According to r2SCAN meta-GGA, Tm$_2$Mn$_2$O$_7$ [Fd-3m] has a mean linear thermal expansion coefficient at 300 K within the full quasi-harmonic approximation (r2SCAN) of 8.1 ppm/°C and a percentage of the positive CTE contribution offset by negative-Grüneisen modes at 300 K (r2SCAN) of 0.00 %.